With r2SCAN, we obtain for AuIn [P6<sub>3</sub>/mmc, no. 194] a mean E<sub>vac</sub> for a set of vacancies of 0.83 eV.
With r2SCAN, we obtain for Ta<sub>4</sub>Tc [I4/m, no. 87] a mean E<sub>vac</sub> for a set of vacancies of 3.39 eV.
With r2SCAN, we obtain for TiNiSi-type MnNiGe a mean E<sub>vac</sub> for a set of vacancies of 1.11 eV.
With r2SCAN, we obtain for YGe [Pnma] a mean E<sub>vac</sub> for a set of vacancies of 1.92 eV.
Calculations on WPt2 [Immm] with r2SCAN yield a mean E<sub>vac</sub> for a set of vacancies of 1.89 eV.